Compound; Space group; Functional; Result
LaAl2Si2; #164; DFT-PBE; cell volume V (5 atoms) 109.4 Å³
K2SO3; P-3m1; DFT (LDA); "cell volume V 195.9 Å³; number of formula units Z 2"
FeNi3B2; #42; PET-OMat-S (machine-learned potential); "cell volume V 211.4 Å³; number of atoms in the cell 24; volume per atom 8.809 Å³"
Sn2GeSi; #160; DFT-PBE; "cell volume V (hexagonal axes) 347.9 Å³; number of formula units Z 3"
Ti2BiS; #166; DFT (r2SCAN); cell volume V (hexagonal axes, Z = 3) 224.8 Å³
Heusler ScCo2Sn; -; DFT-PBEsol; cell volume V (Z = 4) 229.1 Å³
InAlP2; #115; DFT-PBEsol; "cell volume V 91.00 Å³; number of atoms in the cell 4"
LaAs2; P21/c; PET-MAD-S 1.6 (machine-learned potential); cell volume V (12 atoms) 306.4 Å³
YZrONS; #164; DFT (r2SCAN); "cell volume V (10 atoms) 154.7 Å³; volume per atom 15.47 Å³"
Ti2TaPd3; Cmmm; DFT (r2SCAN); "cell volume V (Z = 2) 187.2 Å³; volume per atom 15.60 Å³"
AgHf2O3(BO3); P-1; hybrid DFT (HSE06); cell volume V (20 atoms) 230.0 Å³
B32 LiCd; -; DFT-PBEsol; "cell volume V 286.9 Å³; number of formula units Z 8; volume per atom 17.93 Å³"
Ca5Mg3Cl16; #8; r²SCAN+rVV10; "cell volume V (48 atoms) 1252 Å³; volume per atom 26.08 Å³"
Mn; I4/mmm; DFT-PBEsol; "cell volume V 21.26 Å³; number of atoms in the cell 2; volume per atom 10.63 Å³"
RhRu5; #65; HSEsol; cell volume V (12 atoms) 156.3 Å³
NbCoAl2; P4/mmm; DFT-PBEsol; "cell volume V 56.36 Å³; number of atoms in the cell 4"